Computed values

r2SCAN meta-GGA predicts that ZrCu [P21/m] has a zirconium 4d occupation number per atom of 3.2, an occupied Zr 4d band centre relative to EF of -1.80 eV, a copper 3d occupation number per atom of 9.6 and an occupied Cu 3d band centre relative to EF of -3.59 eV.
r2SCAN meta-GGA gives Ca3Th2UN6 [C2/m] a thorium 6d occupation number per atom of 1.9, an occupied Th 6d band centre relative to EF of -3.82 eV, a thorium 5f occupation number per atom of 0.6, an occupied Th 5f band centre relative to EF of -3.21 eV, a uranium 6d occupation number per atom of 1.9 and an occupied U 6d band centre relative to EF of -4.15 eV.